DFT results

Ag8Te (space group I4/mmm) by DFT (r2SCAN) → principal component of the electric field gradient at the tellurium site -17.4 ×10²¹ V/m², electric field gradient asymmetry η at the tellurium nucleus 0.00
NiIr4In5 (space group P4/mmm, #123) by DFT (r2SCAN) → volume-normalized absorption cross section of a small nanosphere in water (400–700 nm) 19 μm²/μm³, volume-normalized absorption cross section of a small nanosphere in water (700–1350 nm) 6.5 μm²/μm³